- monoclinic AgAlLa (C2/m): r2SCAN meta-GGA volume-normalised absorption cross-section of a small spherical particle in water over 400–700 nm 22 μm²/μm³, volume-normalised absorption cross-section of a small spherical particle in water over 700–1350 nm 5.9 μm²/μm³
- orthorhombic BPt₃ (P222₁): r2SCAN meta-GGA volume-normalised absorption cross-section of a small spherical particle in water over 400–700 nm 16 μm²/μm³, volume-normalised absorption cross-section of a small spherical particle in water over 700–1350 nm 4.6 μm²/μm³
- orthorhombic HfPd₂ (Cmcm): r2SCAN meta-GGA volume-normalised absorption cross-section of a small spherical particle in water over 400–700 nm 12 μm²/μm³, volume-normalised absorption cross-section of a small spherical particle in water over 700–1350 nm 6.4 μm²/μm³
- orthorhombic IrSiSr₂ (Amm2): r2SCAN meta-GGA volume-normalised absorption cross-section of a small spherical particle in water over 400–700 nm 18 μm²/μm³, volume-normalised absorption cross-section of a small spherical particle in water over 700–1350 nm 5.4 μm²/μm³
- rhombohedral InSbSeSn (R3m): r2SCAN+rVV10 volume-normalised absorption cross-section of a small spherical particle in water over 400–700 nm 8.1 μm²/μm³, volume-normalised absorption cross-section of a small spherical particle in water over 700–1350 nm 1.6 μm²/μm³
- tetragonal HfNb₂Re₃ (P4/mmm): r2SCAN meta-GGA volume-normalised absorption cross-section of a small spherical particle in water over 400–700 nm 9.2 μm²/μm³, volume-normalised absorption cross-section of a small spherical particle in water over 700–1350 nm 4.6 μm²/μm³
- orthorhombic Ag₇In₂Mg₂ (Imm2): r2SCAN meta-GGA volume-normalised absorption cross-section of a small spherical particle in water over 400–700 nm 16 μm²/μm³, volume-normalised absorption cross-section of a small spherical particle in water over 700–1350 nm 3.0 μm²/μm³
- La3Rh2Sn7 (Cmmm): r2SCAN meta-GGA volume-normalised absorption cross-section of a small spherical particle in water over 400–700 nm 15 μm²/μm³, volume-normalised absorption cross-section of a small spherical particle in water over 700–1350 nm 5.6 μm²/μm³
- skutterudite NdOs₄Sb₁₂: r2SCAN meta-GGA volume-normalised absorption cross-section of a small spherical particle in water over 400–700 nm 7.3 μm²/μm³, volume-normalised absorption cross-section of a small spherical particle in water over 700–1350 nm 2.5 μm²/μm³
- tetragonal B₂IrLaRu (I4̄m2): r2SCAN meta-GGA volume-normalised absorption cross-section of a small spherical particle in water over 400–700 nm 12 μm²/μm³, volume-normalised absorption cross-section of a small spherical particle in water over 700–1350 nm 7.9 μm²/μm³
- rhombohedral Pt₂Sr₂Zn₁₅ (R3̄m): r2SCAN meta-GGA volume-normalised absorption cross-section of a small spherical particle in water over 400–700 nm 16 μm²/μm³, volume-normalised absorption cross-section of a small spherical particle in water over 700–1350 nm 2.7 μm²/μm³
- W2Ru5ZnB2 (P4/mbm): r2SCAN meta-GGA volume-normalised absorption cross-section of a small spherical particle in water over 400–700 nm 8.7 μm²/μm³, volume-normalised absorption cross-section of a small spherical particle in water over 700–1350 nm 3.4 μm²/μm³
- CuAu5Si (P4/mmm): r2SCAN meta-GGA volume-normalised absorption cross-section of a small spherical particle in water over 400–700 nm 24 μm²/μm³, volume-normalised absorption cross-section of a small spherical particle in water over 700–1350 nm 2.5 μm²/μm³
- hexagonal Ag₄BaCa (P6/mmm): r2SCAN meta-GGA volume-normalised absorption cross-section of a small spherical particle in water over 400–700 nm 34 μm²/μm³, volume-normalised absorption cross-section of a small spherical particle in water over 700–1350 nm 7.0 μm²/μm³
- cubic BiPd₇ (Fm3̄m): r2SCAN meta-GGA volume-normalised absorption cross-section of a small spherical particle in water over 400–700 nm 14 μm²/μm³, volume-normalised absorption cross-section of a small spherical particle in water over 700–1350 nm 3.5 μm²/μm³
- tetragonal BaScZn₂ (P4/mmm): r2SCAN meta-GGA volume-normalised absorption cross-section of a small spherical particle in water over 400–700 nm 23 μm²/μm³, volume-normalised absorption cross-section of a small spherical particle in water over 700–1350 nm 7.3 μm²/μm³